HSE06+D3(BJ) gives AgAs2F12 (P-1, #2) a conventional cell volume (15 atoms) of 205.7 Å³ and a volume per atom of 13.71 Å³.
PET-OMat-S (machine-learned potential) gives ScCuOSe (P4/nmm) a conventional cell volume (8 atoms) of 120.5 Å³.
optB88-vdW predicts that LiCuSc2Te4 (I-42m, #121) has a conventional cell volume of 514.1 Å³ and a number of atoms in the cell of 16.
PET-OMat-S (machine-learned potential) gives Cu2ScAlS2Se2 (C2) a conventional cell volume of 344.4 Å³ and a number of formula units Z of 2.
r²SCAN predicts that SrCa2O3 (Immm, #71) has a conventional cell volume (Z = 2) of 179.2 Å³.
HSEsol+SOC predicts that tungsten(III) oxide (W2O3) (R-3c, #167) has a conventional cell volume (hexagonal axes, Z = 6) of 307.6 Å³.
vdW-DF-cx predicts that SiS (Pnma) has a conventional cell volume (Z = 4) of 147.3 Å³ and a volume per atom of 18.41 Å³.
r²SCAN predicts that WPtNi (I4mm, #107) has a conventional cell volume of 82.86 Å³, a number of atoms in the cell of 6 and a volume per atom of 13.81 Å³.
r²SCAN gives Ga2Al2BSb5 (R3m, #160) a conventional cell volume (hexagonal axes, Z = 3) of 810.0 Å³.
r²SCAN gives lanthanum orthotellurate (La2TeO6) (P321, #150) a conventional cell volume of 419.6 Å³ and a number of atoms in the cell of 27.
rVV10 predicts that C5H9NO3S (P1, #1) has a conventional cell volume of 172.9 Å³ and a number of atoms in the cell of 19.
MACE-MPA-0 (machine-learned potential) gives Y4NiPd2PtAs4 (Pm, #6) a conventional cell volume of 238.9 Å³ and a number of atoms in the cell of 12.
GGA-PBEsol gives Cr4FeAl5 (P4/mmm, #123) a conventional cell volume (10 atoms) of 131.5 Å³.
r²SCAN predicts that Ga2Ge2O7 (P2/m) has a conventional cell volume (Z = 4) of 445.3 Å³.
r²SCAN gives MgTa2S6 (C2/m, #12) a conventional cell volume (18 atoms) of 328.5 Å³.
r²SCAN gives Be2STe (Pmc21, #26) a conventional cell volume of 146.7 Å³ and a number of atoms in the cell of 8.
MACE-MPA-0 (machine-learned potential) gives Y6HgIn5 (Cmmm, #65) a conventional cell volume of 643.2 Å³ and a number of atoms in the cell of 24.
OFR2 gives CdInGaSe2Te2 (C2, #5) a conventional cell volume of 424.6 Å³ and a number of formula units Z of 2.
rigid-ion Morse (force field) gives Sr2ZnO3 (Immm, #71) a conventional cell volume (12 atoms) of 172.3 Å³.
r²SCAN+rVV10 predicts that CsScP2Se4S3 (C2, #5) has a conventional cell volume of 606.3 Å³ and a number of formula units Z of 2.
r²SCAN predicts that HfTa2Co3Zn6 (Cmm2, #35) has a conventional cell volume (24 atoms) of 337.0 Å³ and a volume per atom of 14.04 Å³.
r²SCAN+rVV10 gives Hf4Zr4TlSi8Sb4Te4 (Cmmm, #65) a conventional cell volume of 1113 Å³ and a number of formula units Z of 2.
optB86b-vdW predicts that MgZnInSn (P3m1, #156) has a conventional cell volume of 97.71 Å³ and a number of formula units Z of 1.
r²SCAN+rVV10 predicts that ScNi2Pb (Fm-3m) has a conventional cell volume (16 atoms) of 248.7 Å³.